DFT results

- NaAg2CuCl5 in Cmc21: r²SCAN+U+rVV10 Ag 4d projected DOS at the Fermi level (states/eV per Ag atom) 0.30, Cu 3d projected DOS at the Fermi level (states/eV per Cu atom) 0.72, Cl 3p projected DOS at the Fermi level (states/eV per Cl atom) 0.23